Computed values

When the (11-20) surface of BaCa2Zn2Ga2 (space group R-3m) (11.4 Å film) is calculated with r²SCAN, the density of states within about 0.2 eV of the Fermi level is 0.503 states/eV per atom.

When Y2CoPt (space group P4/mmm) (on the lattice of Y2CoNi) is calculated with HSE, the density of states within about 0.2 eV of the Fermi level is 0.383 states/eV per atom, the spin polarisation near the Fermi level is 28.82 %, the shear modulus (Hill average) is 50.87 GPa, the Young's modulus (Hill average) is 130.2 GPa, the elastic constant C11 is 169.1 GPa and the elastic constant C12 is 68.62 GPa.

When Ni2Sn3 (space group P-3m1) (on the lattice of Ni2In3) is calculated with HSE, the density of states within about 0.2 eV of the Fermi level is 0.404 states/eV per atom.

When IrLaSb2 (space group P4/nmm) is calculated with GGA-PBEsol, the density of states within about 0.2 eV of the Fermi level is 0.570 states/eV per atom.

We ran BLYP on PdAuAgIn (space group F-43m) and found that its density of states within about 0.2 eV of the Fermi level is 0.369 states/eV per atom and its mean Fermi velocity is 10.50 10⁵ m/s.

When Sn2Ni3Cu2 (space group C2/m) is calculated with r²SCAN, the density of states within about 0.2 eV of the Fermi level is 0.549 states/eV per atom.

We ran OFR2 on Rh3V (0001) (space group P63/mmc) (10.7 Å film) and found that its density of states within about 0.2 eV of the Fermi level is 1.119 states/eV per atom.

When MnS2 (space group P-3m1) is calculated with r2SCAN-L, the density of states within about 0.2 eV of the Fermi level is 0.210 states/eV per atom, the mean Fermi velocity is 2.223 10⁵ m/s, the spin polarisation near the Fermi level is -49.35 % and the largest spin moment on one atom is 2.911 μB. Measurements on MnS2 (pyrite, Pa-3) find an ordered moment of 5 μB (for Mn).

We ran GGA-PBEsol on L12 Pd3Pt (space group Pm-3m) (-3% biaxial strain in the (001) plane, other dimensions held) and found that its density of states within about 0.2 eV of the Fermi level is 1.700 states/eV per atom, its energy relative to the unstrained cell is 43.36 meV/atom and its mean in-plane stress, positive in tension is -17.48 GPa.

We ran r2SCAN+SOC on CuInSn (space group P42/mmc) and found that its density of states within about 0.2 eV of the Fermi level is 0.327 states/eV per atom.

When Zr2HfS2Te4 (space group Cm) (-1.2% biaxial strain in the (001) plane) is calculated with SG4, the density of states within about 0.2 eV of the Fermi level is 0.254 states/eV per atom.

When Ni7Co2Fe3 (001) (space group C2) (18.1 Å film) is calculated with r²SCAN, the density of states within about 0.2 eV of the Fermi level is 0.604 states/eV per atom and the largest spin moment on one atom is 3.148 μB.

When Mn2Sb (space group P4/nmm) is calculated with HSE (remark: not the ground state), the density of states within about 0.2 eV of the Fermi level is 0.242 states/eV per atom, the spin polarisation near the Fermi level is -16.19 % and the largest spin moment on one atom is 4.510 μB. When Mn2Sb (P4/nmm) is measured, the ordered moment is 2.1 μB (for Mn, site I, neutron diffraction).

We ran HSEsol on RhCo (space group Pnma) (on the lattice of CoNi) (remark: doubtful: it relaxed to a cell whose proportions differ from the given one's by over 8%) and found that its density of states within about 0.2 eV of the Fermi level is 0.465 states/eV per atom, its spin polarisation near the Fermi level is -75.76 % and its largest spin moment on one atom is 2.176 μB.

When YRh3Si2 (space group P6/mmm) is calculated with r²SCAN, the density of states within about 0.2 eV of the Fermi level is 0.270 states/eV per atom.

When PtMg7 (space group Fm-3m) is calculated with HSE, the density of states within about 0.2 eV of the Fermi level is 0.317 states/eV per atom.

When B2 ScPt (space group Pm-3m) is calculated with DFT-LDA, the density of states within about 0.2 eV of the Fermi level is 0.637 states/eV per atom, the mean Fermi velocity is 6.898 10⁵ m/s, the shear modulus (Hill average) is 44.86 GPa, the Young's modulus (Hill average) is 123.2 GPa, the elastic constant C11 is 200.1 GPa and the elastic constant C12 is 143.1 GPa.

We ran r2SCAN-L on Co (space group Pm-3n) and found that its density of states within about 0.2 eV of the Fermi level is 1.164 states/eV per atom, its spin polarisation near the Fermi level is -79.03 % and its largest spin moment on one atom is 1.763 μB. In the lab, Co (phase not stated) shows an ordered moment of 1.71 μB (for Co, spin moment, 3d plus 4s, neutron diffraction).

When CoLaGe3 (space group I4mm) is calculated with GGA-PBEsol, the density of states within about 0.2 eV of the Fermi level is 0.375 states/eV per atom.

When Cu3SbSe4 (space group I-42m) (-1% uniaxial strain along [001]) is calculated with OFR2, the density of states within about 0.2 eV of the Fermi level is 0.321 states/eV per atom, the energy relative to the unstrained cell is 0.508 meV/atom and the uniaxial stress, positive in tension is -0.372 GPa.

When FeV2S6 (space group C2/m) is calculated with rev-vdW-DF2 (remark: doubtful), the density of states within about 0.2 eV of the Fermi level is 0.393 states/eV per atom.

When YScSe (space group P4/nmm) (-0.8% biaxial strain in the (001) plane) is calculated with DFT-LDA, the density of states within about 0.2 eV of the Fermi level is 0.826 states/eV per atom.

When Ru3FeSc2C2P2 (space group Cm) (+0.8% biaxial strain in the (100) plane) is calculated with GGA-PBEsol, the density of states within about 0.2 eV of the Fermi level is 0.394 states/eV per atom, the energy relative to the unstrained cell is 1.262 meV/atom and the mean in-plane stress, positive in tension is 2.102 GPa.

When Ti4GaC2O (space group P-6m2) is calculated with r²SCAN, the density of states within about 0.2 eV of the Fermi level is 0.360 states/eV per atom, the shear modulus (Hill average) is 136.3 GPa, the Young's modulus (Hill average) is 328.4 GPa, the elastic constant C11 is 390.2 GPa, the elastic constant C12 is 87.04 GPa and the elastic constant C13 is 88.53 GPa.